Within r2SCAN meta-GGA, Ca3GaSi3 (Imm2) is found to have an electric field gradient Vzz at Ga of 2.96 ×10²¹ V/m², an asymmetry parameter η of the Ga EFG tensor of 0.57, a magnitude of CQ(Ga) of 12.2 MHz and a Ga NQR frequency ν_NQR (highest line) of 6.44 MHz.
Within r2SCAN with spin–orbit coupling, holes in Pb2B2O5 (P1) (remark: The holes are so heavy that they may hop rather than move in bands, which the calculation assumes) is found to have a Seebeck coefficient S at T = 600 K and doping concentration 1e+18 cm⁻³ of 732 μV/K, a Seebeck coefficient S at T = 600 K and doping concentration 1e+19 cm⁻³ of 534 μV/K, a Seebeck coefficient S at T = 600 K and doping concentration 1e+20 cm⁻³ of 335 μV/K and a Seebeck coefficient S at T = 600 K and doping concentration 1e+21 cm⁻³ of 132 μV/K.
Within DD-RSH-CAM, the germanium self-interstitial (Geᵢ) in ordered Ge₀.₇₅Si₀.₂₅O₂ (P3₂21) (remark: further charges may be stable) is found to have a (4+/3+) defect level above the top of the valence band of 2.80 eV, a (4+/3+) defect level below the bottom of the conduction band of 6.28 eV, a (3+/2+) defect level above the top of the valence band of 2.80 eV, a (3+/2+) defect level below the bottom of the conduction band of 6.28 eV, a (2+/0) defect level above the top of the valence band of 5.09 eV and a (2+/0) defect level below the bottom of the conduction band of 3.99 eV.
FePd₁₂Cu₆ (R3̄) was studied in r2SCAN meta-GGA, where its magnetic moment equals 0.28 Bohr magnetons per atom.
V4WIr5 (P4/mmm) was studied in PBEsol+DMFT, where its maximum dynamically screened moment of a d shell in the paramagnetic state equals 0.290 Bohr magnetons, its largest instantaneous d-shell magnetic moment equals 1.865 Bohr magnetons and its m*/m_band equals 1.226.
ordered ScMg₂.₅Zn₀.₅ (Amm2) was studied in r2SCAN meta-GGA, where its Bader volume averaged over Sc sites equals 16.7 Å3, its Bader volume averaged over Mg sites equals 16.8 Å3 and its Bader volume averaged over Zn sites equals 38.9 Å3.
The (02-21) surface of Ba9La2Ti12O36 (P3m1) was studied in r2SCAN meta-GGA, where its E_surf equals 0.97 J/m².
hexagonal diamond Si (P6₃/mmc) (+4.5% [11̄00]/[0001] shear strain) was studied in modified Tersoff (force field), where its lowest Γ-point phonon frequency excluding acoustic modes (imaginary reported as negative) equals 170.0 cm-1.
Within r2SCAN+rVV10, Fr₅AuPoO₂ (P4/mmm) is found to have an average Fr Bader charge of 0.76 e, an average Au Bader charge of 0.05 e, an average Po Bader charge of -1.37 e and an average O Bader charge of -1.24 e.
Within DFT (PBEsol), LiBeP (R3̄m) is found to have a lowest Γ-point phonon frequency excluding acoustic modes (imaginary reported as negative) of 123.8 cm-1, a directionally averaged lattice thermal conductivity κL at room temperature of 15.18 W m-1 K-1, a κ_lat ⊥ c at room temperature of 18.45 W m-1 K-1, a lattice thermal conductivity in the c direction at room temperature of 8.628 W m-1 K-1, a Tr(κL)/3 at room temperature with zero isotopic mass variance of 15.40 W m-1 K-1 and an average high-frequency dielectric constant of 7.830.
Within r2SCAN meta-GGA, La8RhIrPt2 (P2/m) is found to have a n(La 5d) per atom summed over filled states of 2.1, a centre of gravity of the occupied La 5d states with respect to the Fermi energy of -1.93 eV, a n(La 4f) per atom summed over filled states of 0.2, a centre of gravity of the occupied La 4f states with respect to the Fermi energy of -2.35 eV, a n(Rh 4d) per atom summed over filled states of 8.3 and a centre of gravity of the occupied Rh 4d states with respect to the Fermi energy of -2.87 eV.
Within r2SCAN+rVV10, ordered ZnTe₀.₅Se₀.₅ (I4̄2d) (temperature: 300 K) is found to have a third- to second-order force ratio F3/F2 in percent at classical thermal displacements of 21, a percent of heat-carrying phonon scattering due to four-phonon processes of 15 and a percentage of lattice thermal conductivity from wave-like tunnelling of 2.
P-type transport in GeSe (R3̄m) was studied in HSE06 with spin–orbit coupling, where its Seebeck coefficient S at T = 600 K and doping concentration 1e+18 cm⁻³ equals -94 μV/K, its Seebeck coefficient S at T = 600 K and doping concentration 1e+19 cm⁻³ equals 93 μV/K and its Seebeck coefficient S at T = 600 K and doping concentration 1e+20 cm⁻³ equals 139 μV/K.
Within G0W0 from HSE06, Zr₂P₃NO₁₃ (Cc) (start: HSE06) is found to have a min. Eg^dir (G0W0, HSE06 start) of 4.97 eV and an Eg^dir − Eg (HSE06+G0W0) of 0.02 eV.
Within r2SCAN meta-GGA, Pu2Rh2In (P4/mbm) is found to have a Pu 6d PDOS at EF (states/eV/Pu atom) of 0.36, a Pu 5f PDOS at EF (states/eV/Pu atom) of 2.19, a Rh 4d PDOS at EF (states/eV/Rh atom) of 0.30, an In 5s PDOS at EF (states/eV/In atom) of 0.033 and an In 5p PDOS at EF (states/eV/In atom) of 0.31.
CsScS₂ (R3̄m) was studied in r2SCAN+rVV10, where its energy above the convex hull equals 0.0 meV atom⁻¹, its E_coh per atom equals 4.80 eV/atom and its crystal density equals 3.94 g/cc.
Within optB88-vdW, Hf₃GeSn₂ (P3m1) (remark: without LO-TO splitting) is found to have a highest-frequency Γ mode without LO–TO splitting of 208 cm-1.
Sr₂AuGa₂ (C2/m) was studied in r2SCAN meta-GGA, where its Sr 4d PDOS at EF (states/eV/Sr atom) equals 0.43, its Au 5d PDOS at EF (states/eV/Au atom) equals 0.081, its Ga 4s PDOS at EF (states/eV/Ga atom) equals 0.029 and its Ga 4p PDOS at EF (states/eV/Ga atom) equals 0.74.
Within r2SCAN meta-GGA, ScIr₃Al₂ (P4/mmm) is found to have an electric field gradient Vzz at Sc of 0.56 ×10²¹ V/m², an asymmetry parameter η of the Sc EFG tensor of 0.00, a magnitude of CQ(Sc) of 3.00 MHz, a Sc NQR frequency ν_NQR (highest line) of 0.644 MHz, an electric field gradient Vzz at Al of -0.44 ×10²¹ V/m² and an asymmetry parameter η of the Al EFG tensor of 0.00.
Sr2Pt4Sn3As (P-4m2) was studied in r2SCAN meta-GGA, where its spectral width of the indefinite-permittivity range equals 0.00 eV and its average interband ε₂ between 800 and 2500 nm equals 39.
HgZn₃SSe₃ (Cm) was studied in r2SCAN meta-GGA, where its hole effective mass (harmonic mean over directions) equals 0.262 mₑ.
Within DFT (PBEsol), the (10-11) surface of Ag3Te (P63/mmc) (10.6 Å film) is found to have an E_surf of 0.28 J/m².
FeCN₂ (P6₃/mmc) was studied in r2SCAN+U and HSE06, where its frequency of the most intense IR-active phonon equals 2062 cm-1, its infrared intensity IIR of the strongest IR-active phonon equals 4379 km/mol, its total infrared absorption intensity equals 5475 km/mol and its max. polar LO freq. equals 2227 cm-1.
Within PBEsol+DMFT, Fe₂InN (P6₃/mmc) is found to have a maximum dynamically screened moment of a d shell in the paramagnetic state of 0.633 Bohr magnetons, a largest instantaneous d-shell magnetic moment of 1.913 Bohr magnetons and a m*/m_band of 1.898.